Measured properties

In the laboratory, LuPo (NaCl type, Fm-3m, Z = 4, 298 K) shows a cell volume of 233.6 Å³.